r2SCAN+SOC gives holes in the valence band of rhombohedral YZnPO (R-3m, #166) a (S²σ/τ)_max at T = 300 K of 10 ×10¹⁰ W/(m K² s), a (S²σ/τ)_max at T = 600 K of 22 ×10¹⁰ W/(m K² s) and a (S²σ/τ)_max at T = 900 K of 32 ×10¹⁰ W/(m K² s).